| crystal | space group | system | method | result |
|---|---|---|---|---|
| Cd2TeSe | C222 | neutral Cd-on-Te antisite, under -3.6% of biaxial strain in the (110) plane ({100} on the underlying cubic axes), 32-atom cell, from the pure elements | PET-MAD-S 1.6 (machine-learned potential) | energy of formation 2.68 eV |
| NaLaOS | P4/nmm, tetragonal | - | r2SCAN+rVV10 | atomic volume 19.6 Å^3/atom |
| HfZr2TiSi4 | Pm, monoclinic | Mo-on-Zr substitution (site 1 of 2), on 1 of 8 sublattice sites | GGA-PBE | energy of substitution 1.51 eV |
| 1T-Lu2CCl2 | P-3m1, trigonal | - | r2SCAN+rVV10 | average in-plane electron effective mass 0.33 m_0 |